r2SCAN+rVV10 run on Nd2Te5 (space group Cmcm), (010) surface, ending in 2 Te over Nd and Te finished: cleavage energy = 22.5 meV Å⁻², direction-averaged surface stress (tensile positive) = 0.0 N/m
r2SCAN+rVV10 run on (0001) Bi₄As₂Se₃ surface (space group #164), Se termination above Bi finished: cleavage energy = 19.8 meV Å⁻², direction-averaged surface stress (tensile positive) = 0.2 N/m
r2SCAN+rVV10 run on (100) AuNb₄P₂S₂₀ surface (space group #15), 3 S termination above S finished: cleavage energy = 19.0 meV Å⁻², direction-averaged surface stress (tensile positive) = 0.0 N/m